Computed values

Cr$_{3}$O$_{8}$ (chromium oxide) in #12 by r²SCAN+U+rVV10 => net magnetic moment 0.00 μB per atom
VSiB in Cmcm by DFT-PBEsol => net magnetic moment 0.00 μB per atom
La$_{5}$AgSi$_{2}$ (lanthanum silver silicide) in #140 by DFT-r2SCAN => net magnetic moment 0.00 μB per atom
ordered BaMg$_{0.75}$Zn$_{0.25}$ in #25 by DFT-r2SCAN => net magnetic moment 0.09 μB per atom
CoNi$_{2}$Fe$_{3}$ intermetallic in #12 by WC => net magnetic moment 1.67 μB per atom
FeBa$_{2}$SbSe$_{5}$ in #62 by r²SCAN+rVV10 => net magnetic moment 0.00 μB per atom
Cu$_{6}$CdZn$_{5}$ intermetallic in #164 by DFT-r2SCAN => net magnetic moment 0.00 μB per atom
Ti$_{5}$Pt$_{3}$ intermetallic in #193 by DFT-r2SCAN => net magnetic moment 0.00 μB per atom
Co$_{2}$O$_{5}$P in #141 by DFT-r2SCAN => net magnetic moment 0.00 μB per atom
Mg$_{19}$Zn$_{8}$N$_{18}$ (magnesium zinc nitride) in #160 by DFT-r2SCAN => net magnetic moment 0.00 μB per atom
Ba2CrO4 in P21/c by r²SCAN+U => net magnetic moment 0.00 μB per atom
CsBaUCl6 in P-31c by r²SCAN+U => net magnetic moment 0.33 μB per atom
Fe$_{3}$Co$_{5}$ intermetallic in #65 by OFR2 => net magnetic moment 2.13 μB per atom
TaWO$_{4}$ (tantalum tungsten oxide) in #31 by r²SCAN+U => net magnetic moment 0.09 μB per atom
MgCu$_{6}$OF$_{11}$ in #1 by DFT-r2SCAN => net magnetic moment 0.16 μB per atom
Rb2NiBr5 in I4mm by r²SCAN+U+rVV10 => net magnetic moment 0.12 μB per atom